Computed values

Q: What does r²SCAN give for LiPd2AlO6 (C2/m)?
A: The density is 5.13 g/cm^3 and the E<sub>coh</sub> per atom is 4.48 eV per atom.